crystal & space group & system & theory & lattice specific heat C_v at 298 K (harmonic phonons, ML potential) [J/(mol K)] \\
\hline
Fe₃Na₆P₄O₁₆ & P2₁/c, #14 & - & a learned potential, harmonic, at constant volume, without any electrons' part, on a structure that the potential relaxed and DFT didn't & 510 \\
PdSc₂O₄ (palladium scandium oxide) & Cmce, #64 & - & PET-MAD, harmonic, at constant volume, on a structure that the potential relaxed and DFT didn't & 132.3 \\
AuScO (gold scandium oxide) & P4/nmm, #129 & - & PET-MAD, harmonic, at constant volume, on a structure that the potential relaxed and DFT didn't & 64.2 \\
FeY₄As₄O & I4mm, #107 & - & PET-OMat, harmonic, at constant volume, on a structure that the potential relaxed and DFT didn't & 233 \\
CdZn₄O₅ (cadmium zinc oxide) & Cmc2₁, #36 & - & PET-MAD, harmonic, at constant volume, on a structure that the potential relaxed and DFT didn't & 203 \\
ScMg₆Na₃P₆O₂₄ & R3̄c, #167 & element: Mg & a learned potential, harmonic, at constant volume, on a structure that the potential relaxed and DFT didn't & 656 \\
NbTaSi₂N₆ & C2/c, #15 & - & PET-MAD, harmonic, at constant volume, on a structure that the potential relaxed and DFT didn't & 159 \\
GdIn3Ga8F36 & P321 & element: Gd & a learned potential, harmonic, at constant volume, without any electrons' part, on a structure that the potential relaxed and DFT didn't & 979 \\